DFT results

compound  theory  remark  maximum zone-center phonon frequency (no LO-TO splitting) [cm^-1]
B1 scandium arsenide  PBEsol  without LO-TO splitting  248